Computed values

* SiTa₂ (P6̄2m): r²SCAN Fermi-level density of states 0.956 per eV per atom